Computed values

Crystal	Space group	Theory	Result
PdAs	P6<sub>3</sub>/mmc	r2SCAN	absorptive part of the interband relative permittivity at 3 eV 8.5; absorptive part of the interband relative permittivity at 5 eV 7.6
Y2Rh5CuB2	P4/mbm	r2SCAN	absorptive part of the interband relative permittivity at 0.5 eV 43; absorptive part of the interband relative permittivity at 0.75 eV 34; absorptive part of the interband relative permittivity at 1 eV 20; absorptive part of the interband relative permittivity at 1.25 eV 20; absorptive part of the interband relative permittivity at 1.5 eV 34; absorptive part of the interband relative permittivity at 2 eV 21
SrCa<sub>5</sub>Mg<sub>3</sub>	P6<sub>3</sub>/mcm	r2SCAN	absorptive part of the interband relative permittivity at 3 eV 3.3; absorptive part of the interband relative permittivity at 5 eV 3.1
AgAu<sub>2</sub>SnTe<sub>4</sub>	I-42m	r2SCAN+rVV10	absorptive part of the interband relative permittivity at 3 eV 8.5; absorptive part of the interband relative permittivity at 5 eV 8.0
Ag<sub>2</sub>BiGeTe<sub>4</sub>	I-42m	r2SCAN+rVV10	absorptive part of the interband relative permittivity at 3 eV 11; absorptive part of the interband relative permittivity at 5 eV 6.4
Hf2Al3C4	P63/mmc	r2SCAN	absorptive part of the interband relative permittivity at 3 eV 6.0; absorptive part of the interband relative permittivity at 5 eV 9.2
BaIn<sub>2</sub>Ga<sub>4</sub>	Immm	r2SCAN	absorptive part of the interband relative permittivity at 3 eV 15; absorptive part of the interband relative permittivity at 5 eV 4.6
TiTa<sub>3</sub>Ru<sub>4</sub>	Pmmm	r2SCAN	absorptive part of the interband relative permittivity at 3 eV 30; absorptive part of the interband relative permittivity at 5 eV 16